| Crystal | Symmetry | Theory | Energy above hull [meV/atom] | Cohesive energy [eV/atom] | States at Fermi level [per eV per atom] | Unenhanced Sommerfeld coefficient [mJ/(mol K²)] | Density [g/cm³] | Formation energy with spin-orbit coupling [eV/atom] |
|---|---|---|---|---|---|---|---|---|
| Zn4Ir2Ca | I4/mmm | r2SCAN meta-GGA | 61 | 3.51 | 0.51 | 8.33 | 10.42 | -0.337 |